Calculated properties

[PBEsol] YSc₄InN₆ (P3m1) (remark: without LO-TO splitting): top zone-centre optical mode = 620 1/cm
[PBE0] PbPdF₄ (I4/mcm): theoretical Eg^dir = 4.19 eV, crystallographic density Dx = 6.78 g/cm^3, energy above the convex hull of competing phases = -14 meV per atom [experimental value: density = 6.92 g/cm³ (KBrF4 type, X-ray)]
[r2SCAN] BaMg₃Zn (P6₃/mmc): average Bader volume per Ba atom = 32.3 Å³, average Bader volume per Mg atom = 21.3 Å³, average Bader volume per Zn atom = 42.9 Å³
[r2SCAN] La3Ga5TaO14 (P321): Ga–O nearest-neighbor distance = 1.81 Å, Ta–O nearest-neighbor distance = 2.02 Å, La–O nearest-neighbor distance = 2.44 Å
[HSEsol] LaCoH₅ (Immm), 8 GPa: theoretical Eg = 0.0 eV
[r2SCAN] MgAl₃GeN₅ (P2₁): theoretical Eg^dir = 4.13 eV
[HSE06] Sr₃Fe₂TiO₉ (P3̄m1): theoretical single-spin-channel band gap = 2.22 eV
[r2SCAN] Y₂Pd₄ZnAl₃ (P4̄m2): shear modulus G = 11.7 GPa, E = 33.7 GPa, Poisson's ratio ν = 0.44, crystallographic density Dx = 6.79 g/cm^3, inverse volume compressibility = 88.6 GPa, universal anisotropy index A^U = 23